Computed values

Formula, System, Functional, Mean long-time local moment on chromium in dynamical mean-field theory [Bohr magnetons]
cryolite-type CrF6Na3, "double counting: following, kelvin: 600", PBEsol+DMFT at 600 K, 2.9